r2SCAN with HSE06 band edges run on Y4Al2O9 (P21/c), interstitial Y, in the growth that favours it most finished: formation energy with Fermi level at valence band top (charge -3) = 23.49 eV
r2SCAN with HSE06 band edges run on β-indium(III) sulfide, S_In, 16h site at (0, 0.02, 0.67), under the most favorable growth conditions for the defect (remark: further charges may be stable) finished: formation energy with Fermi level at valence band top (charge +1) = 0.29 eV
r2SCAN with HSE06 band edges run on tetragonal Cu2S, Er on Cu's site, in the growth that favours it most (remark: further charges may be stable) finished: formation energy with Fermi level at valence band top (charge +2) = 1.04 eV, formation energy with Fermi level at valence band top (charge +1) = 2.60 eV, formation energy with Fermi level at valence band top (charge 0) = 3.98 eV
r2SCAN with HSE06 band edges run on CsRb2CdH5 (I4/mcm), Rb_Cd, in equilibrium with the host's decomposition products finished: formation energy with Fermi level at valence band top (charge +3) = -2.24 eV, formation energy with Fermi level at valence band top (charge +2) = -0.70 eV, formation energy with Fermi level at valence band top (charge +1) = 0.07 eV, formation energy with Fermi level at valence band top (charge -1) = 4.41 eV
r2SCAN+rVV10 with HSE06 band edges run on 2H-molybdenum sulfide selenide, V_Mo, at the chemical potential limit most favorable to the defect finished: formation energy with Fermi level at valence band top (charge +2) = 4.93 eV, formation energy with Fermi level at valence band top (charge +1) = 4.22 eV, formation energy with Fermi level at valence band top (charge 0) = 4.19 eV, formation energy with Fermi level at valence band top (charge -1) = 4.61 eV, formation energy with Fermi level at valence band top (charge -2) = 5.54 eV, formation energy with Fermi level at valence band top (charge -3) = 6.81 eV
r2SCAN+rVV10 with HSE06 band edges run on Ag2In2Se3S (C2), V_Ag, at the chemical potential limit most favorable to the defect finished: formation energy with Fermi level at valence band top (charge 0) = 1.09 eV, formation energy with Fermi level at valence band top (charge -1) = 1.14 eV
r2SCAN with HSE06 band edges run on SrLaMgTaO6 (Pc), Li_Sr, at the chemical potential limit most favorable to the defect finished: formation energy with Fermi level at valence band top (charge +2) = 0.83 eV, formation energy with Fermi level at valence band top (charge 0) = 2.07 eV, formation energy with Fermi level at valence band top (charge -1) = 3.18 eV
r2SCAN with HSE06 band edges run on Cu2HgSnSe3S (Cm), Sn vacancy, in the growth that favours it most (remark: further charges may be stable) finished: formation energy with Fermi level at valence band top (charge +2) = 1.98 eV, formation energy with Fermi level at valence band top (charge +1) = 2.27 eV